First-principles data

compound; symmetry; system; method; remark; result
Ir9TiZr2; P4/mmm; -; r²SCAN; -; "450 nm reflectance 60 %; 550 nm reflectance 54 %; 633 nm reflectance 50 %; 650 nm reflectance 50 %"
CuNi2Ti; Pmmn; (0 0 1) slab, terminated by 2 Ni, with Cu beneath; r²SCAN; -; surface energy σ 2.1 J/m²
CdSr2Cl6; P2_1/c; -; r2SCAN+rVV10; -; energy offset between the first and second valence bands 0.00 eV
Ag2GeTe2Se; Imm2; -; r²SCAN; -; "G-modulus 13 GPa; Young's modulus 35 GPa"
Y2Ru2Ga2C; C2/m; -; r²SCAN; -; ρλ along the worst axis 46.3 ×10⁻¹⁶ Ω m²
AgPdBa; P-6m2; -; r²SCAN; -; "Fermi-level DOS projected onto Ba 5d orbitals (per eV per Ba atom) 0.38; Fermi-level DOS projected onto Pd 4d orbitals (per eV per Pd atom) 0.16; Fermi-level DOS projected onto Ag 4d orbitals (per eV per Ag atom) 0.045"
Zn2AgRu; P4/mmm; -; r²SCAN; -; "Bader partial charge averaged over Ru sites -0.43 e; Bader partial charge averaged over Ag sites -0.22 e; Bader partial charge averaged over Zn sites 0.33 e"
ScHf4NbSi4; Pm; (101) surface; r²SCAN; -; surface energy σ 2.3 J/m²
PaEr2Rb2S6; C2/m; -; r2SCAN+rVV10; 4f levels left out; "energy above the convex hull 11 meV per atom; crystal density 4.81 g/cm³; total magnetic moment μ_tot excluding 4f electrons 1 μB per formula unit; E_form (SOC) -2.089 eV atom⁻¹"
Zn2SiO4; I-42d; Pt substituting for Si, 1 in 4; PBEsol; -; substitution energy E_sub 10.6 eV
MgLa2SrN; P4/mmm; -; r2SCAN+rVV10; -; "EFG Vzz (Sr) -9.02 ×10²¹ V/m²; electric field gradient asymmetry η at the strontium nucleus 0.00; magnitude of e²qQ/h at the Sr site 66.5 MHz; highest pure quadrupole resonance frequency of strontium 11.1 MHz; EFG Vzz (La) -32.9 ×10²¹ V/m²; electric field gradient asymmetry η at the lanthanum nucleus 0.18"
Pd8MgSb2; Immm; antimony-121 Mössbauer spectra; r²SCAN; -; "Sb Mössbauer isomer shift with respect to InSb 1.80 mm/s; electric quadrupole interaction parameter eQV_zz for antimony -1.40 mm/s; EFG Vzz (Sb) 3.20 ×10²¹ V/m²; electric field gradient asymmetry η at the antimony nucleus 0.90"
BaTe3; Pmma; -; r2SCAN+rVV10; -; "CIE 1976 lightness 67; redness (a*) 0.00; color parameter b* 1; C* (CIELAB color) 1"
Ag2SbTe3; Immm; -; r2SCAN+rVV10; -; "interband ε2 at 3 eV 15; interband ε2 at 5 eV 4.3"
C9H3BCl4F2N2; P-1; at 3 GPa; HISS; -; "calculated minimum direct band gap 2.224 eV; hole conductivity effective mass (directional harmonic mean) 1.986 m0"
In8RhLa2; P4/mmm; -; r²SCAN; -; "mean vibrational wavenumber of the La sublattice 117 cm-1; mean vibrational wavenumber of the Rh sublattice 133 cm-1; mean vibrational wavenumber of the In sublattice 95 cm-1"
C6H3Br3O2; P2_12_12_1; -; r2SCAN+rVV10; -; energy offset between the first and second valence bands 0.00 eV
ordered SnS0.2Se0.4Te0.4; I4mm; -; rev-vdW-DF2; -; atomic volume 29 Å^3/atom
Ga2Nb3; P4/mbm; (2 0 1) slab; r²SCAN; -; WF 4.5 eV
Zn2AuSrSi; Imm2; -; r²SCAN; -; "optical dielectric constant (real part, 633 nm) -3.0; imaginary part of the relative permittivity at 633 nm 19"
Al3AgMg2; R-3m; -; r²SCAN; -; "unscreened Drude plasma frequency ħω_p 7.03 eV; smallest principal Drude plasma energy ħω_p 5.50 eV; energy of the lowest-lying plasmon 13.33 eV; localised surface plasmon Q factor (−ε1/ε2) for 633 nm light 0.91; fraction of incident sunlight absorbed by an opaque specimen 20 %; VLT (10 nm film) 15 %"
C6H3KN2O4; Cc; -; r2SCAN+rVV10; -; "Bader partial charge averaged over K sites 0.90 e; Bader partial charge averaged over C sites 0.97 e; Bader partial charge averaged over O sites -1.26 e; Bader partial charge averaged over N sites -1.27 e; Bader partial charge averaged over H sites 0.30 e"
antiperovskite SnFe3N; -; -; r²SCAN; -; "elastic modulus c11 289 GPa; elastic modulus c12 72.2 GPa; elastic modulus c44 65.6 GPa"
AlHf3B4; Pmmm; -; r²SCAN; -; "interband ε2 at 3 eV 15; interband ε2 at 5 eV 9.6"
MgCdZn2Se4; I-42m; -; r2SCAN+rVV10; -; "crystal density 4.90 g/cm³; E_hull (compound itself excluded from the hull) 22 meV per atom; cohesion energy 3.11 eV atom⁻¹"
SnZrSe4; P2/m; -; rVV10; -; "near-Fermi-level density of states (DOS, window half-width ≈ 0.4 eV) 0.381 states/eV per atom; frequency of the highest optical mode at Γ in the computed cell 221.9 cm-1; mixing energy relative to SnSe2 and ZrSe2 in the R-3m structure 45.56 meV per atom"
β-Si3N4; -; O(N); HSE06; "the host may rearrange around O_N(-3); some electrons of O_N(-3) may be the host's own; shallow levels aren't counted"; minimum stable charge -3 e
LiY2Mg; P4mm; -; PET-OMat-S (machine-learned potential); -; "modulus of rigidity (Hill average) 15.50 GPa; Hill-averaged Young's modulus 40.03 GPa; stiffness matrix element C11 48.67 GPa; stiffness matrix element C12 19.32 GPa; stiffness matrix element C13 28.12 GPa; stiffness matrix element C33 39.04 GPa"
C12H17NO4; C2/c; -; r2SCAN+rVV10; -; "electron effective mass perpendicular to the ab plane 4.0 m0; effective mass of electrons along the crystallographic b axis 14 m0"
Ga2SiS; P-3m1; -; r2SCAN+rVV10; -; K0 43 GPa
Cd2OS; I-42d; (101) surface, ending in half a plane of Cd over S; r²SCAN; -; isotropic part of the surface stress tensor (positive for tension) 1.3 N/m
CeOBr; P4/nmm; -; r2SCAN+rVV10; -; formation enthalpy -3.2 eV atom⁻¹